LiSbO2 in No. 15
functional: r²SCAN
average distance from the Li site to its 6 nearest neighbors: 2.255 Å